Computed values

AlMgLiH$_6$ (#150), (10$\bar{1}$1)-oriented surface / r²SCAN / specific surface energy 0.63 J m⁻²
SrIF (Pnma) / r²SCAN / total magnetic moment per atom 0.00 μ_B/atom
hcp Mg (#194), pressure: 2 GPa / GGA-PBE / Fermi velocity averaged over the Fermi surface 10.32 10⁵ m/s / Hill shear modulus 22.11 GPa / Young's modulus (Voigt–Reuss–Hill average) 56.82 GPa / C$_{11}$ 74.99 GPa / C$_{12}$ 33.09 GPa / C$_{13}$ 24.96 GPa [observed: Mg (P63/mmc) at ambient pressure: shear modulus = 16.5 GPa (298 K), Young's modulus = 43.6 GPa, C13 = 20.8 GPa (single crystal); Mg (hexagonal, P63/mmc) at ambient pressure: C11 = 59.7 GPa (single crystal, 293 K, ultrasonic), C12 = 26.2 GPa (single crystal, 293 K, ultrasonic)]
Co$_2$YB$_2$C (#139) / GGA-PBE / crystallographic density D$_x$ 6.20 g/cm^3 / formation energy with respect to competing phases 29 meV per atom / cohesive energy per atom 6.22 eV per atom / electronic DOS g(E$_F$) 0.70 per eV per atom
HfKCsCl$_6$ (#216) / r²SCAN / mean atomic volume 30.2 Å^3/atom
CsTiCl3 (P-6m2) / GGA-PBE / crystallographic density D$_x$ 3.30 g/cm^3 / formation energy with respect to competing phases 17 meV per atom / cohesive energy per atom 3.81 eV per atom
luzonite-type Ga$_3$InP$_4$ / GGA-PBEsol / Hill shear modulus 46.01 GPa / Young's modulus (Voigt–Reuss–Hill average) 115.7 GPa / largest normal-mode wavenumber at the simulation cell's Brillouin-zone center 357.1 cm-1 / ΔH$_{mix}$ relative to InP (F$\bar{4}$3m) and GaP (F$\bar{4}$3m) 21.05 meV per atom / ν$_{VRH}$ 0.257 / Vickers hardness H$_V$ from an empirical formula 6.947 GPa
Ga$_4$GeSiS$_4$ (#160) / r2SCAN+rVV10 / electron effective mass for density of states calculations 0.50 mₑ / m*$_e$ along the lightest axis 0.35 mₑ / effective electron mass m$_n$* in the direction of largest mass 0.57 mₑ / CB to CB+1 separation ΔE at the CBM k-point 0.49 eV / hole DOS mass 1.15 mₑ / hole effective mass in the lightest direction 0.27 mₑ
Gd(OH)3 (P21), U: 5, valence: 3 / r2SCAN+U, with Gd³⁺ and U = 5 eV / r2SCAN+U energy of the highest occupied 4f state -4.4 eV / lowest empty 4f level in r2SCAN+U 7.3 eV
YTeI (#59) / rev-vdW-DF2 / heat of formation -1.44 eV per atom
CoErSi$_2$ (#63) / r2SCAN+rVV10 / mean atomic volume 15.6 Å^3/atom
beta-TeO$_3$ / r2SCAN+D4 / total magnetic moment per atom 0.00 μ_B/atom
RbSn2Br5 (I4/mcm) / r²SCAN / r2SCAN electronic dielectric constant 4.65
TiKO$_2$F (#123) / r2SCAN+rVV10 / mean atomic volume 12.1 Å^3/atom
AlInSi$_2$Te$_6$ (#146) / r2SCAN+rVV10 / calculated E$_{gap}$ 1.09 eV
SrCa2NBi (P4/mmm) / GGA-PBEsol (remark: doubtful: the cell and its end members may not have kept one structure) / ΔH$_{mix}$ relative to Ca$_3$NBi (Pm$\bar{3}$m) and Sr$_3$NBi (Pm$\bar{3}$m) 17.51 meV per atom